calcium europium telluride CaEu2Te3 in No. 164 by r²SCAN+rVV10 → volume of the unit cell 202.1 Å³, number of formula units Z 1
lanthanum beryllium germanide LaBeGe in No. 187 by r²SCAN → unit cell volume (Z = 1) 62.73 Å³, volume per atom 20.91 Å³
copper gold titanium selenide CuAu2TiSe4 in No. 111 by r²SCAN+rVV10 → volume of the unit cell (Z = 1) 197.9 Å³
NbSiSeBr7 in No. 5 by r²SCAN+rVV10 → conventional cell volume (Z = 4) 1227 Å³, volume per atom 30.68 Å³
barium tin oxide BaSn2O3 in No. 15 by r²SCAN → volume of the conventional unit cell 502.0 Å³, number of formula units Z 4
Al5Sb3As2 in No. 119 by revPBE → unit cell volume 563.1 Å³, number of formula units Z 2
zirconium indium carbide ZrInC2 in No. 10 by PET-OMAD-S (machine-learned potential) → unit-cell volume 158.3 Å³, number of formula units Z 3, volume per atom 13.19 Å³
Al7As2Sb5 in No. 160 by MACE-MPA-0+D3(BJ) (machine-learned potential) → unit cell volume (hexagonal axes, Z = 3) 1133 Å³
BiScO3 in C2/c by r²SCAN → cell volume 550.4 Å³, number of formula units Z 8, volume per atom 13.76 Å³
dysprosium silver sulfide DyAgS2 in No. 164 by vdW-DF3-opt2 → volume of the conventional unit cell 84.12 Å³, number of atoms in the cell 4
VNi2 intermetallic in No. 139 by GGA-PBE → conventional cell volume 69.89 Å³, number of atoms in the cell 6
gallium aluminum phosphide GaAlP2 in No. 115 by GGA-PBE → cell volume V 83.57 Å³, number of formula units Z 1
ScPt2Ga7 intermetallic in No. 139 by SevenNet-0 (machine-learned potential) → unit cell volume (20 atoms) 357.5 Å³
YHf2Cu6 intermetallic in No. 191 by r²SCAN → unit-cell volume (Z = 1) 141.4 Å³
ZrPt2 in Immm by GGA-PBEsol → cell volume V 102.5 Å³, number of atoms in the cell 6
rubidium cesium scandium selenide RbCsSc2Se4 in No. 187 by PET-OMAD-S (machine-learned potential) → volume of the conventional unit cell 218.1 Å³, number of atoms in the cell 8, volume per atom 27.26 Å³